Task: estimate the PET-OMat-S (machine-learned potential) result for Ba2Co3IrAs4 in C222 (remark: doubtful: the cell and its end members may not have kept one structure).
Answer: alloy formation enthalpy from the I4/mmm parent compounds BaIr2As2 and BaCo2As2 1.698 meV atom⁻¹